Calculated properties

Q: What does DFT-r2SCAN give for Y3Ag5Zn6 (Immm)?
A: The formation energy is -0.3 eV/atom.

Q: What does WC give for hexagonal HfZrSiP (P6̄m2) (remark: doubtful: it includes the strain energy of another functional's geometry)?
A: The formation energy is -1.0 eV/atom.

Task: estimate the DFT-r2SCAN result for Fe4GeAs3 (Pm).
Answer: formation energy 0.0 eV/atom

Q: What does DFT-r2SCAN give for monoclinic CsRbSiO₃ (C2/m)?
A: The formation energy is -2.5 eV/atom.

Q: What does DFT-r2SCAN give for tetragonal ordered Mg₀.₅Zn₀.₅Al (I4/mmm)?
A: The formation energy is 0.0 eV/atom.

Q: What does AM05 give for tetragonal TiMoCu (P4/nmm)?
A: The formation energy is -0.2 eV/atom.

Task: estimate the BLYP result for rhombohedral LaIr₃ (R3̄m).
Answer: formation energy -0.7 eV/atom

Q: What does DFT-PBEsol give for tetragonal GeSb₂S₄ (I4̄m2)?
A: The formation energy is -0.2 eV/atom.